Within r²SCAN, Fe8InGaAl6 [#69] (ferromagnetic configuration) is found to have a DOS near E<sub>F</sub> (about ±0.4 eV) of 0.938 states/eV per atom, a spin polarization around the Fermi energy of -59.14 % and a largest atomic spin magnetic moment of 2.175 μB.
Within r²SCAN, NiAsP [P2<sub>1</sub>/c] is found to have a principal component of the electric field gradient at the nickel site of 0.97 ×10²¹ V/m², a Ni quadrupolar asymmetry parameter η<sub>Q</sub> of 0.21, a Ni quadrupolar coupling magnitude of 3.81 MHz, a highest-frequency Ni NQR line of 1.92 MHz, a principal component of the electric field gradient at the arsenic site of 6.07 ×10²¹ V/m² and an As quadrupolar asymmetry parameter η<sub>Q</sub> of 0.34.
WIr on AlP(001) was studied in r²SCAN, where its interfacial energy equals 1.09 J/m^2.
Within r2SCAN+U, RbCaNpBr6 [P-31c] is found to have a distance to the convex hull of 24 meV/atom and a ρ of 3.83 g/cm3.
Within HSE, I6 K1 Pr1 Tl2 [No. 146] (remark: 4f levels left out) is found to have a calculated band gap of 3.66 eV.
Co<sub>12</sub>Ni<sub>9</sub>Te<sub>4</sub> [Pmm2] was studied in r²SCAN, where its calculated band gap equals 0.00 eV.
C<sub>6</sub>H<sub>9</sub>ClN<sub>4</sub>O<sub>5</sub> [P-1] was studied in r2SCAN+rVV10, where its electron effective mass equals 4.80 m_0.
MgPtAuIn [P4mm] was studied in r²SCAN, where its atomic volume equals 17.6 Å^3/atom.
Within r²SCAN, Sr2RhIr3Si4 [P-4m2] is found to have an absorption cross section per unit volume of a small sphere in water from 400 to 700 nm of 21 μm²/μm³ and an absorption cross section per unit volume of a small sphere in water from 700 to 1350 nm of 5.4 μm²/μm³.
Within r²SCAN, PbTi<sub>2</sub>O<sub>5</sub> [Pmmn] (P = 3 GPa) is found to have a min. optical phonon freq. at Γ (imag. as negative) of 38.52 cm⁻¹, a ⟨ε<sub>∞</sub>⟩ of 5.537 and a mean long-wavelength refractive index of 2.353.
Within r2SCAN+rVV10 shifted to the HSE06 gap, C<sub>4</sub>H<sub>3</sub>CuI<sub>2</sub>N<sub>2</sub> [P2<sub>1</sub>/c] is found to have a refractive index for 589 nm light polarised at an angle of 16° to the a-axis of 2.04, a n<sub>b</sub>(589 nm) of 2.67 and a refractive index n for 589 nm light polarised at 20° to the c axis of 3.55.
Within r2SCAN with HSE06 band edges, interstitial F in ZnAsF5 [C2/c] (in the growth that favours it most) is found to have a ΔE<sub>f</sub>(q = +1) with the Fermi energy at the VBM of -2.44 eV and a ΔE<sub>f</sub>(q = -1) with the Fermi energy at the VBM of 3.50 eV.
NiPtAl [Pnma] was studied in PET-OMat-S (machine-learned potential), where its enthalpy of formation equals -0.74 eV per atom.
Within r²SCAN, Sr10Ca [C2/m] is found to have a mean Bader charge on strontium atoms of 0.13 e and a mean Bader charge on calcium atoms of -1.26 e.
lutetium nickelate (LuNiO<sub>3</sub>) [Cmc2<sub>1</sub>] was studied in r²SCAN, where its bulk modulus B<sub>0</sub> equals 164 GPa.
Within r²SCAN, Ag<sub>2</sub>Nb<sub>4</sub>O<sub>7</sub>(SeO<sub>3</sub>)<sub>4</sub> [P-1] is found to have an enthalpy of formation of -1.77 eV per atom.
La<sub>2</sub>Pt<sub>4</sub>Si<sub>3</sub>Sb [P-4m2] was studied in r²SCAN, where its average Bader volume per La atom equals 20.6 Å³, its average Bader volume per Pt atom equals 23.3 Å³, its average Bader volume per Si atom equals 13.7 Å³ and its average Bader volume per Sb atom equals 19.1 Å³.
Within r2SCAN+rVV10, K2Cd2SnTe4 [C2/m] is found to have a conduction-band density-of-states effective mass of 0.64 m_0, a N<sub>C</sub> (300 K) of 1.3e+19 per cm³, an energy of the next conduction band above the lowest one of 0.02 eV, a m<sub>h</sub>* of 0.59 m_0, a hole density-of-states effective mass of 2.5 m_0 and a N<sub>v</sub> at room temperature of 1e+20 per cm³.
Within r²SCAN, a (001)-oriented surface of LiCu<sub>3</sub> [Pmmn] is found to have a surface energy of 1.10 J/m^2.
Within r2SCAN+U, NiPd(BO3)2 [R-3] is found to have an electron effective mass of 7.00 m_0.
Within r2SCAN with HSE06 band edges, Mg on Al's site in GaAlF6 [R-3] (in the growth that favours it most) (remark: further charges may be stable) is found to have a ΔE<sub>f</sub>(q = 0) with the Fermi energy at the VBM of 1.17 eV and a ΔE<sub>f</sub>(q = -1) with the Fermi energy at the VBM of 4.25 eV.
Within r²SCAN, LaCrFeC<sub>2</sub> [I-4m2] is found to have an Im ε<sub>inter</sub> at ħω = 3 eV of 8.3 and an Im ε<sub>inter</sub> at ħω = 5 eV of 9.3.
Within GGA-PBEsol, thortveitite-type scandium digermanate [C2/m] (biaxially strained by +3% in the (100) plane, cell otherwise fixed) is found to have a min. optical phonon freq. at Γ (imag. as negative) of -26.43 cm⁻¹, a ⟨ε<sub>∞</sub>⟩ of 3.929 and a mean long-wavelength refractive index of 1.982. In the lab, unstrained Sc2Ge2O7 (C2/m) shows a refractive index of 1.847.
Within r2SCAN+rVV10, KNdTe<sub>2</sub>(10-14) covered by CoSi<sub>2</sub>(111) (remark: this method failed a lab check: work of separation) is found to have a work of separation of 0.79 J/m^2.